Computed values

| Crystal | Symmetry | Functional | Result |
|---|---|---|---|
| Tl4TeO5 | P21 | r2SCAN+rVV10 | unit cell volume 361.6 Å³; number of formula units Z 2; volume per atom 18.08 Å³ |
| InCrF5 | Cmcm, orthorhombic | PBE+U | unit cell volume (Z = 4) 442.7 Å³; volume per atom 15.81 Å³ |